{"formula": "hexagonal CsHf8Ta8C8P4Se8", "sg": "P-6m2, hexagonal", "xc": "r²SCAN", "volume of the unit cell [Å³]": 703.4, "number of atoms in the cell": 37, "volume per atom [Å³]": 19.01}
{"formula": "MgHg2Se3", "sg": "Imm2", "xc": "HSE06", "volume of the unit cell [Å³]": 340.5, "number of atoms in the cell": 12, "volume per atom [Å³]": 28.38}
{"formula": "Mg2Cd2HgSe5", "sg": "Imm2", "xc": "PBEsol+D3", "volume of the unit cell [Å³]": 530.0, "number of atoms in the cell": 20}
{"formula": "rhombohedral ScSbSe2Te", "sg": "R3m, rhombohedral", "xc": "optB88-vdW", "volume of the unit cell (hexagonal axes) [Å³]": 423.5, "number of atoms in the cell": 15}